Simulation summary

* ZrNbCN (Pmma), biaxially strained by +0.5% in the (001) plane: PBEsol theoretical band gap 0.0 eV
* BaSr<sub>2</sub>In<sub>4</sub>O<sub>9</sub> (R32): r²SCAN enthalpy of formation -2.2 eV/atom
* NdBi<sub>2</sub>O<sub>4</sub>Br (P4/mmm), Sn dopant on a Bi site: r2SCAN with HSE06 band edges zero-phonon transition energy for hole capture by the q = -1 defect 1.61 eV, Franck–Condon shift for hole capture at charge -1 0.83 eV, ⟨ħω⟩ (h⁺ capture, initial q = -1) 41 meV, lower bound on the Huang–Rhys factor S for hole capture in charge state -1 20.4, classical NMP hole-capture barrier (initial charge state -1) 0.18 eV, peak emission energy E<sub>em</sub> for hole capture at charge -1 (if radiative) 0.78 eV
* Sr2Bi2O7 (Imma), +1% biaxial strain in the (010) plane: PBEsol lowest zone-centre optic mode frequency (negative when imaginary) 46.13 1/cm
* As<sub>2</sub>Se<sub>2</sub>S (C2/m), 300 K: r2SCAN+rVV10 median mean free path (MFP) of heat-conducting phonons 8.3 nm, κ-weighted median phonon speed 1.7 km/s, median τ of heat-carrying phonons 4.6 ps
* RbCuC<sub>2</sub> (P4<sub>2</sub>/mmc): r²SCAN bulk modulus divided by modulus of rigidity 2.21, longitudinal speed of sound 4.16 km/s, shear sound velocity 2.21 km/s, mean sound velocity v<sub>m</sub> 2.47 km/s, T<sub>Debye</sub> 252 K, minimum lattice thermal conductivity 0.56 W/(m K)
* Ba4Zr3TiO12 (I4mm): r²SCAN K<sub>0</sub> 154 GPa
* Ge5Si11 (Cm), In on Ge's site, site 2a at 0.87 0 0.06: r2SCAN with HSE06 band edges E(0/−) - E<sub>VBM</sub> 0.13 eV, E<sub>CBM</sub> - E(0/−) 0.92 eV
* La<sub>3</sub>CoSi<sub>3</sub> (C2/m): r²SCAN theoretical band gap 0.0 eV
* SrV<sub>4</sub>O<sub>10</sub> (P-1): HSE06 (remark: the magnetic order is undecided) highest magnetic moment on any atom 0.69 μB, magnetization 0.12 T, energy gain of the FM state over the most stable alternative spin configuration 0.0 meV per magnetic atom
* SrCaAg<sub>2</sub> (Amm2): r²SCAN ε″ (interband, 0.5 eV) 42, ε″ (interband, 0.75 eV) 45, ε″ (interband, 1 eV) 23, ε″ (interband, 1.25 eV) 17, ε″ (interband, 1.5 eV) 12, ε″ (interband, 2 eV) 8.8
* anatase-type SnO2 (I41/amd): MACE-MPA-0 (machine-learned potential) enthalpy of formation -1.8 eV/atom; vs experiment: SnO2 (P42/mnm): formation enthalpy = -577.6 kJ/mol (298 K)
* Cu<sub>3</sub>TaS<sub>3</sub>Se (R3m): PBEsol V/N 20 Å3/atom
* Cs3W2Cl9 (P63/mmc): r2SCAN+U+rVV10 phonon free energy at 50 K 25 meV/atom, phonon free energy at 100 K 19 meV/atom, phonon free energy at 200 K -7 meV/atom, phonon free energy at 298 K -43 meV/atom, phonon free energy at 600 K -199 meV/atom, phonon free energy at 1000 K -465 meV/atom
* Ni<sub>5</sub>SnS (P4/mmm): r²SCAN mean Ni Bader volume 11.4 Å^3, mean Sn Bader volume 15.1 Å^3, mean S Bader volume 13.5 Å^3
* B<sub>6</sub>As(10-11)/BaSnO<sub>3</sub>(110): r2SCAN+rVV10 work of interfacial separation 2.43 J/m^2, smallest cross-interface atomic separation 1.42 Å, interface dipole (ID) 1.00 eV